DFT (r2SCAN) gives monoclinic Sc2WMoC3 (Cm) a formation energy relative to the convex hull of 0.0 meV/atom, an E_coh per atom of 6.88 eV atom⁻¹, a N(EF) of 0.29 per eV per atom, an unrenormalised electronic heat capacity coefficient of 4.69 mJ/(mol K²), a volumetric mass density of 7.42 g/cc and a ΔEf with SOC of -0.513 eV atom⁻¹.

DFT (r2SCAN) gives cubic Ca2AuBi (Fm-3m) a lowest Γ-point phonon frequency excluding acoustic modes (imaginary reported as negative) of 32.86 cm⁻¹, a direction-averaged CLTE at 300 K of 25.48 ppm/°C, an average Grüneisen parameter at 300 K of 2.364, a heat capacity Cp at 300 K of 102.60 J/(mol K) and a 298.15 K entropy of 197.08 J/(mol K).

DFT (r2SCAN) predicts that cubic ScRh2 (Fd-3m) has a formation energy relative to the convex hull of 55 meV/atom, an E_coh per atom of 5.70 eV atom⁻¹, a N(EF) of 0.57 per eV per atom, an unrenormalised electronic heat capacity coefficient of 4.02 mJ/(mol K²) and a volumetric mass density of 8.58 g/cc.

DFT (r2SCAN) predicts that cubic Cu3Ga7 (Im-3m) has a formation energy relative to the convex hull of 84 meV/atom, an E_coh per atom of 3.16 eV atom⁻¹, a N(EF) of 0.27 per eV per atom, an unrenormalised electronic heat capacity coefficient of 6.4 mJ/(mol K²) and a volumetric mass density of 7.13 g/cc.